Calculated properties

Task: estimate the r2SCAN meta-GGA result for Ba3Lu2O5Te (space group P4/mmm).
Answer: O 2p electron count per atom (filled states) 5.1, centroid of the occupied O 2p PDOS (E_VBM = 0) -2.73 eV, Te 5s electron count per atom (filled states) 1.8, centroid of the occupied Te 5s PDOS (E_VBM = 0) -9.42 eV, Te 5p electron count per atom (filled states) 5.2 and centroid of the occupied Te 5p PDOS (E_VBM = 0) -1.08 eV

Task: estimate the vdW-DF-cx result for BiSSe (space group Cmc2_1).
Answer: calculated energy gap 0.79 eV

Task: estimate the r2SCAN+rVV10 result for FeFrTe2 (space group Immm).
Answer: energy above the convex hull 0.0 meV/atom, ρ_calc 5.77 g/cc and E_form (SOC) -0.639 eV/atom

Task: estimate the r2SCAN meta-GGA result for Ag3Ga2Zn3 (space group C2/m).
Answer: L* (CIELAB colour) 90, redness (a*) 1, yellowness (b*) 1 and CIELAB chroma C* 1

Q: What does r2SCAN meta-GGA give for cadmium metaborate (space group Cccm)?
A: The ΔHf is -2.13 eV/atom.

Q: What does r2SCAN meta-GGA give for AgCd2O6W (space group C2/m)?
A: The absolute value of the spin moment μS at the Ag site (SOC included) is 0.42 Bohr magnetons.

Task: estimate the r2SCAN shifted to the HSE06 gap result for ClLuO3Ti (space group C2/m).
Answer: long-wavelength refractive index 2.04, high-frequency relative permittivity 4.16, refractive index at 589 nm 2.09, long-wavelength refractive-index anisotropy 0.060, birefringence at a wavelength of 589 nm 0.068 and constringence 32

Q: What does r2SCAN+rVV10 give for NaErS2(0001) on top of PbI2(0001) [4H polytype]?
A: The work per unit area to separate the interface into two free surfaces is 0.23 J m-2 and the shortest interatomic distance across the interface is 3.31 Å.

Task: estimate the HSE06 hybrid DFT result for Mg3ZnO4 (space group P-6m2) (at 1.5 GPa).
Answer: calculated energy gap 4.18 eV

Q: What does r2SCAN meta-GGA give for Nb2Rh5Pt5 (space group C2/m)?
A: The V/N is 14.9 Å3/atom.

Q: What does r2SCAN meta-GGA give for BaMn3S4 (space group P2/c)?
A: The ρ_calc is 3.53 g/cc, the energy relative to the most stable decomposition products is 35 meV/atom and the cohesive energy is 4.37 eV/atom.

Task: estimate the r2SCAN meta-GGA result for FeLaP2Rh (space group I-4m2).
Answer: log-log slope of magnetic moment versus volume 0.85 and bulk modulus 96.2 GPa